First-principles data

r²SCAN run on Mg14FeGa (space group Amm2) finished: formation energy per atom = 0.1 eV/atom
LDA run on BrI (space group Cmcm), started as Cmc21 (remark: doubtful: it includes the strain energy of another functional's geometry) finished: formation energy per atom = -0.5 eV/atom [experimental value: BrI (Cmc21): formation enthalpy -10.5 kJ/mol (298 K)]
MS-PBEl run on KHg2F5 (space group Immm) finished: formation energy per atom = -1.6 eV/atom
r²SCAN run on monoclinic CNa2O3 finished: formation energy per atom = -1.9 eV/atom [experimental value: formation enthalpy -1131 kJ/mol (298 K)]
r²SCAN run on C2HfSi (space group Pmn21) (remark: doubtful) finished: formation energy per atom = -0.3 eV/atom
r²SCAN+rVV10 run on BiTe2Y3 (space group Immm) finished: formation energy per atom = -1.4 eV/atom
MACE-MPA-0 (machine-learned potential) run on Ag3PTe4 (space group P-43m) finished: formation energy per atom = 0.0 eV/atom
r²SCAN run on Cu2GeHgS2SeTe (space group Cm) finished: formation energy per atom = -0.3 eV/atom
r²SCAN run on V2AuC (space group R-3m) finished: formation energy per atom = -0.4 eV/atom
r²SCAN run on AcCuO4Sr (space group Cmcm) finished: formation energy per atom = -2.5 eV/atom
r²SCAN run on As3Ga4InSb2 (space group R3m) finished: formation energy per atom = -0.3 eV/atom
PET-OMat-S (machine-learned potential) run on AsB3In2Sb4 (space group R3m) finished: formation energy per atom = 0.4 eV/atom
r²SCAN run on BiCa2O4 (space group Fd-3m) finished: formation energy per atom = -2.3 eV/atom
r²SCAN run on Ca3La4O9 (space group R3) finished: formation energy per atom = -3.3 eV/atom
HSE06 run on HfZr7C4P (space group R3m) finished: formation energy per atom = -0.9 eV/atom
PET-OMat-S+D3(BJ) (machine-learned potential) run on Al2Mg2S2Se3 (space group P-3m1) finished: formation energy per atom = -1.2 eV/atom
mBEEF run on Pb4CdSTe4 (space group R-3m) finished: formation energy per atom = -0.4 eV/atom
r²SCAN run on BBaBiS4 (space group P21/m) finished: formation energy per atom = -1.1 eV/atom
r²SCAN run on La5SnZn2 (space group I4/mcm) finished: formation energy per atom = -0.4 eV/atom
HSE06 run on Mg2HgZnS4 (space group P-4m2) (remark: doubtful: it includes the strain energy of another functional's geometry) finished: formation energy per atom = -1.1 eV/atom
SevenNet-l3i5 (machine-learned potential) run on MoNi3Pt3 (space group P63/m) finished: formation energy per atom = -0.1 eV/atom
r²SCAN run on AlPt2Ti (space group Fm-3m) finished: formation energy per atom = -1.0 eV/atom
HSE06 run on BeCu2S2Se2Si (space group Pc) finished: formation energy per atom = -0.7 eV/atom
HSE06 run on Fe2ReSi3 (space group Cmmm) (remark: doubtful: it includes the strain energy of another functional's geometry) finished: formation energy per atom = 0.0 eV/atom